First-principles data

CsGeH3 (R3m) by GGA-PBEsol → hole mass (harmonic mean over directions) 0.379 m_e, shear modulus (Hill average) 6.66 GPa, Young's modulus (Hill average) 16.90 GPa, elastic constant C11 20.19 GPa, elastic constant C12 7.96 GPa
Ca3S2Te (P-3m1) by PBEsol+D3(BJ) → hole mass (harmonic mean over directions) 0.411 m_e, shear modulus (Hill average) 38.59 GPa, Young's modulus (Hill average) 94.80 GPa, elastic constant C11 106.0 GPa, elastic constant C12 28.59 GPa
SrP2O6 (strontium metaphosphate) (P-31m) by r2SCAN+D4 (remark: doubtful) → hole mass (harmonic mean over directions) 5.497 m_e
ZnCd2MgTe4 (P-42m) by r²SCAN → hole mass (harmonic mean over directions) 0.292 m_e
AuCu3O2 (P2) by N12 → hole mass (harmonic mean over directions) 0.509 m_e
CdAg2SiSe2Te2 (C2) by r²SCAN (remark: doubtful) → hole mass (harmonic mean over directions) 0.897 m_e
Cl3F (Cmc21) by r2SCAN+D3(BJ) → hole mass (harmonic mean over directions) 3.210 m_e
In4C2SSe (I-4) by LDA → hole mass (harmonic mean over directions) 0.145 m_e
Al4CO4 (aluminium tetraoxycarbide) (Cmc21), +2% equibiaxial strain in (001) by LAK (remark: doubtful) → hole mass (harmonic mean over directions) 2.237 m_e
ZrCs2Cl4Br2 (C2/m) by r²SCAN (remark: doubtful) → hole mass (harmonic mean over directions) 2.929 m_e
Ca2SbPO6 (Cmcm) by r²SCAN → hole mass (harmonic mean over directions) 3.191 m_e
BiSbSe3 (P21/m) by AM05 (remark: doubtful) → hole mass (harmonic mean over directions) 1.163 m_e